CoLi3MnNiO6 [C2, monoclinic] / PBE+U / Ni spin magnetic moment ms: 1.67 μB / Mn spin magnetic moment ms: 2.79 μB